First-principles data

BaSi4H2 (space group No. 164) by HSE06+D3 -> volume of the conventional unit cell 132.2 Å³, number of atoms in the cell 7
Sr2MgZn3 (space group No. 69) by r2SCAN -> volume of the conventional unit cell 1302 Å³, number of formula units Z 8
SrLaScSnO6 (space group No. 146) by r2SCAN -> volume of the conventional unit cell (hexagonal axes) 401.8 Å³, number of atoms in the cell 30, volume per atom 13.39 Å³
W3GeSi5 (space group No. 8) by PBEsol -> volume of the conventional unit cell (18 atoms) 246.0 Å³
MgCd7SSe7 (space group No. 156) by r2SCAN+rVV10 -> volume of the conventional unit cell (16 atoms) 442.8 Å³
Se2S (space group No. 5) by MACE-MPA-0+D3(BJ) (machine-learned potential) -> volume of the conventional unit cell (6 atoms) 166.7 Å³
PtCu (space group Pmc21) by MEAM (force field) -> volume of the conventional unit cell (Z = 6) 163.3 Å³, volume per atom 13.61 Å³
TlCuAmSe3 (space group No. 63) by r2SCAN+rVV10 -> volume of the conventional unit cell 614.2 Å³, number of atoms in the cell 24
In6N5As (space group No. 157) by GFN1-xTB (tight binding) -> volume of the conventional unit cell 221.5 Å³, number of atoms in the cell 12
Sc3FeSi3 (space group No. 12) by r2SCAN -> volume of the conventional unit cell 473.2 Å³, number of formula units Z 4
Mg2CdHgZnTe5 (space group No. 8) by PBEsol -> volume of the conventional unit cell 651.3 Å³, number of formula units Z 2
PrMgPt (space group No. 189) by r2SCAN -> volume of the conventional unit cell (Z = 3) 206.2 Å³